Calculated properties

We ran hybrid DFT (HSE06) on AuGa5 (P-62m, no. 189) (remark: doubtful: it relaxed to a cell whose proportions differ from the given one's by over 8%) and found that its volume of the unit cell (6 atoms) is 109.3 Å³.

We ran PET-OMat-S (machine-learned potential) on Co2FeRh (P4/mmm, no. 123) and found that its volume of the conventional unit cell (Z = 1) is 48.27 Å³ and its volume per atom is 12.07 Å³.